Simulation summary

Formula  Symmetry  Functional  Result
Ca₂Al₃O₆F  P1̄  DFT-r2SCAN  cell volume V (Z = 4) 600.5 Å³
Cs₃NbTe₄  Pnma  DFT-HSE06  unit cell volume 1558 Å³; number of formula units Z 4